Simulation summary

crystal, symmetry, functional, result
NaCl-type scandium antimonide, -, DFT-PBE, unit cell volume 203.1 Å³; number of formula units Z 4; volume per atom 25.39 Å³
NbTcO₄, "Pbcn, orthorhombic", DFT (r2SCAN), volume of the unit cell 260.9 Å³; number of atoms in the cell 24; volume per atom 10.87 Å³